Computed values

Compound	Symmetry	Functional	Bulk modulus [GPa]
monoclinic AlNbO4	C2/m	r2SCAN	179